At the r2SCAN level, Ni3Tl2S2 (P63mc) shows a mass density of 7.53 g/cm3, a decomposition energy ΔE_d (compound minus competing phases) of 88 meV per atom, an atomisation energy per atom of 3.69 eV per atom and a DOS(E_F) of 0.34 per eV per atom. According to r2SCAN, KSn2IrS6 (C2/m) has a mass density of 4.07 g/cm3 and an atomisation energy per atom of 4.01 eV per atom. At the r2SCAN level, WB2P4 (P63mc) shows a mass density of 5.72 g/cm3, a decomposition energy ΔE_d (compound minus competing phases) of 25 meV per atom, an atomisation energy per atom of 5.27 eV per atom and a DOS(E_F) of 0.03 per eV per atom. In experiments on GeF2 (P212121), the cohesive energy is 4.19 eV per atom (heats of formation). In experiments on GeF2 (orthorhombic, P212121), the density is 3.64 g/cm³ (298 K). At the PBE level, germanium(II) fluoride (Fm-3m) shows a mass density of 4.32 g/cm3, a decomposition energy ΔE_d (compound minus competing phases) of 192 meV per atom and an atomisation energy per atom of 3.92 eV per atom. In experiments on Ca(HF2)2 (phase not stated), the density is 2.613 g/cm³. At the PBE level, calcium hydrogen difluoride (I-42d) shows a mass density of 2.45 g/cm3, a decomposition energy ΔE_d (compound minus competing phases) of 54 meV per atom and an atomisation energy per atom of 4.15 eV per atom. According to r2SCAN, PtRh2O4 (Fmmm) has a mass density of 8.78 g/cm3, a decomposition energy ΔE_d (compound minus competing phases) of 233 meV per atom, an atomisation energy per atom of 4.58 eV per atom and a DOS(E_F) of 0.65 per eV per atom. According to r2SCAN+rVV10, LiSrBr3 (Pnma) has a mass density of 4.18 g/cm3 and an atomisation energy per atom of 3.76 eV per atom. According to r2SCAN+rVV10, Cu2GaTe2I (I-4m2) has a mass density of 5.94 g/cm3 and an atomisation energy per atom of 3.22 eV per atom. At the r2SCAN level, LuYNi2Sn (Pmmn) shows a mass density of 8.63 g/cm3, a decomposition energy ΔE_d (compound minus competing phases) of 55 meV per atom, an atomisation energy per atom of 4.78 eV per atom and a DOS(E_F) of 0.64 per eV per atom. At the PBE+U level, LiMn2F6 (Pc) shows a mass density of 3.45 g/cm3. When SnS (Pnma) is measured, the cohesive energy is 682 kJ/mol (heats of formation). When SnS (orthorhombic, Pnma) is measured, the density is 5.08 g/cm³. According to r2SCAN+rVV10, tin(II) sulfide (P63mc) has a mass density of 4.77 g/cm3, a decomposition energy ΔE_d (compound minus competing phases) of 101 meV per atom and an atomisation energy per atom of 3.69 eV per atom. According to r2SCAN+rVV10, Li4PdBi5 (P4/mmm) has a mass density of 8.51 g/cm3, a decomposition energy ΔE_d (compound minus competing phases) of 50 meV per atom, an atomisation energy per atom of 2.72 eV per atom and a DOS(E_F) of 0.34 per eV per atom.